{"compound": "ZrNbO4", "space_group": "C2/m, #12", "method": "G₀W₀@r2SCAN", "fast impact-ionisation onset E_onset (electrons, G0W0) [eV]": 5.69, "calculated G0W0 band gap used for the impact ionization rates [eV]": 1.19, "electron lifetime τ(Ec + 15 eV) from G_0W_0 [fs]": 0.97}
{"compound": "BaP8", "space_group": "P-1, #2", "method": "G₀W₀@r2SCAN", "fast impact-ionisation onset E_onset (electrons, G0W0) [eV]": 4.4, "calculated G0W0 band gap used for the impact ionization rates [eV]": 1.56, "onset energy of fast impact ionization for holes (G0W0) [eV]": 4.2, "electron lifetime τ(Ec + 15 eV) from G_0W_0 [fs]": 0.45}
{"compound": "PbZrO4", "space_group": "Cmmm, #65", "method": "G₀W₀@r2SCAN", "fast impact-ionisation onset E_onset (electrons, G0W0) [eV]": 8.7, "electron lifetime τ(Ec + 15 eV) from G_0W_0 [fs]": 1.66, "calculated G0W0 band gap used for the impact ionization rates [eV]": 2.63}